Y3MgRhIr2In2 (space group #38) | r2SCAN | states at the Fermi level: 0.62 per eV per atom
SrSn4 (space group Imma) | r2SCAN | states at the Fermi level: 0.44 per eV per atom
Ir5InGa4 (space group P4/mmm) | r2SCAN | states at the Fermi level: 0.28 per eV per atom
Mg2MnNi3 (space group #194) | r2SCAN | states at the Fermi level: 0.44 per eV per atom
Hf2MnIr (space group P4/mmm) | r2SCAN | states at the Fermi level: 0.28 per eV per atom
YbHf2H7 (space group #107) | r2SCAN | states at the Fermi level: 0.066 per eV per atom
V3W4Cr (space group P4/mmm) | r2SCAN | states at the Fermi level: 0.51 per eV per atom
La6RuSe5 (space group #12) | r²SCAN+rVV10 | states at the Fermi level: 0.76 per eV per atom
K4MnNp3Te8 (space group #166) | r²SCAN+rVV10 | states at the Fermi level: 0.15 per eV per atom
SrCa2Fe6As6 (space group #12) | r2SCAN | states at the Fermi level: 0.10 per eV per atom
Ni8GeP2 (space group Immm) | r2SCAN | states at the Fermi level: 0.60 per eV per atom
NaLiRhCl6 (space group #163) | r2SCAN | states at the Fermi level: 0.52 per eV per atom
LaMg4Zn8 (space group I4/mmm) | r2SCAN | states at the Fermi level: 0.23 per eV per atom
WPt6Au (space group P4/mmm) | r2SCAN | states at the Fermi level: 0.63 per eV per atom
Mg5Pd6Zn (space group #71) | r2SCAN | states at the Fermi level: 0.39 per eV per atom
IrB (space group P4/nmm) | r2SCAN | states at the Fermi level: 0.29 per eV per atom
K4Np3VTe8 (space group #166) | r²SCAN+rVV10 | states at the Fermi level: 0.38 per eV per atom
HfZrGe (space group #189) | r2SCAN | states at the Fermi level: 0.43 per eV per atom
Ti6Zn7 (space group #166) | r2SCAN | states at the Fermi level: 0.60 per eV per atom
YZr2N3 (space group #139) | r2SCAN | states at the Fermi level: 0.25 per eV per atom
Cu3MgCr8Se16 (space group #160) | r2SCAN | states at the Fermi level: 0.36 per eV per atom
WMoB (space group #69) | r2SCAN | states at the Fermi level: 0.61 per eV per atom
HfFeCo2B (space group #123) | r2SCAN | states at the Fermi level: 0.46 per eV per atom
LaZnSi (space group #47) | r2SCAN | states at the Fermi level: 0.58 per eV per atom
YScTi2Ge2 (space group #99) | r2SCAN | states at the Fermi level: 0.32 per eV per atom
Y3IrCu2Al3 (space group #189) | r2SCAN | states at the Fermi level: 0.91 per eV per atom
Nd2WC2 (space group P42/mnm) | r2SCAN | states at the Fermi level: 0.46 per eV per atom
MgPdZn (space group #63) | r2SCAN | states at the Fermi level: 0.24 per eV per atom
IrIn3F (space group #65) | r²SCAN+rVV10 | states at the Fermi level: 0.29 per eV per atom
Mg6In2Al (space group #189) | r2SCAN | states at the Fermi level: 0.31 per eV per atom
Sr2Au5Ga3 (space group #72) | r2SCAN | states at the Fermi level: 0.38 per eV per atom
Y2Rh3Zn (space group R-3m) | r2SCAN | states at the Fermi level: 0.60 per eV per atom